Simulation summary

Compound & Space group & Functional & Remark & Enthalpy of mixing ΔH_mix from the Fm-3m end members AgCl and KCl [meV/atom] \\
\hline
potassium silver chloride (KAgCl2) & P4/mmm & PBE+D4 & doubtful: the cell and its end members may not have kept one structure & 85.65 \\